DFT results

## Ni4IrPdGe2 in P-4m2
SevenNet-l3i5 (machine-learned potential) results
cell volume V: 103.0 Å³
number of formula units Z: 1
volume per atom: 12.87 Å³

## cubic Be3MgTe4 in P-43m
r2SCAN results
cell volume V (Z = 1): 202.7 Å³
volume per atom: 25.33 Å³

## Na2SO in P31m
MACE-MPA-0 (machine-learned potential) results
cell volume V: 215.3 Å³
number of atoms in the cell: 12

## monoclinic TlCu7O4 in P2/m
PBEsol results
cell volume V (12 atoms): 169.4 Å³

## Ac3UO6Cl3 in P63/m
r2SCAN results
cell volume V: 480.0 Å³
number of atoms in the cell: 26

## cubic Sr5Mg3Ge4 in P-43m
PBEsol results
cell volume V (Z = 1): 363.1 Å³
volume per atom: 30.26 Å³

## orthorhombic LiInSi2O6 in Pmm2
MACE-MPA-0 (machine-learned potential) results
cell volume V: 106.4 Å³
number of atoms in the cell: 10

## monoclinic Zn2Sn2GeO8 in C2/m
r2SCAN results
cell volume V (26 atoms): 323.0 Å³

## trigonal TaRuAgO6 in P312
MACE-MPA-0 (machine-learned potential) results
cell volume V: 116.6 Å³
number of formula units Z: 1

## tetragonal AuAlS2 in I-42d
HSE06 results
cell volume V (Z = 4): 334.4 Å³

## LaTiNO2 in Pmma
PBEsol results
cell volume V (Z = 2): 120.7 Å³

## monoclinic SrCa7Sn4Se16 in C2/m
HSEsol results
cell volume V: 1593 Å³
number of formula units Z: 2
volume per atom: 28.44 Å³

## tetragonal Sr2CoO2Cl2 in I4/mmm
rev-vdW-DF2 results
cell volume V: 243.2 Å³
number of atoms in the cell: 14

## tetragonal NbCo2Ni in P4/mmm
PBE results
cell volume V: 50.53 Å³
number of atoms in the cell: 4

## AgSbS in C2/m
PBEsol results
remark: doubtful: it relaxed to a cell whose proportions differ from the given one's by over 8%
cell volume V (Z = 4): 271.9 Å³
volume per atom: 22.66 Å³

## InGa2AlO6 in R3
PBEsol results
cell volume V (hexagonal axes): 302.2 Å³
number of formula units Z: 3

## trigonal PbSrSb4O12 in P-31m
SevenNet-l3i5 (machine-learned potential) results
cell volume V (18 atoms): 273.0 Å³

## triclinic Ca3ZnFe12Ti16O48 in P1
r2SCAN+U results
cell volume V: 836.8 Å³
number of atoms in the cell: 80

## MnCo2Al in Fm-3m
HSE06 results
remark: doubtful
cell volume V (16 atoms): 215.0 Å³
volume per atom: 13.44 Å³

## tetragonal Fe2PdAg in P4/nmm
r2SCAN results
cell volume V (8 atoms): 112.5 Å³

## CuWS4 in P2/c
PBEsol results
cell volume V (Z = 2): 202.2 Å³

## CsBaSr2Mg7Al9N16 in P1
r2SCAN results
cell volume V (Z = 1): 454.0 Å³
volume per atom: 12.61 Å³

## VTe3 in Cmcm
r2SCAN+rVV10 results
cell volume V: 403.5 Å³
number of formula units Z: 4

## RhPdCu in Pmmn
r2SCAN results
cell volume V (Z = 2): 80.82 Å³
volume per atom: 13.47 Å³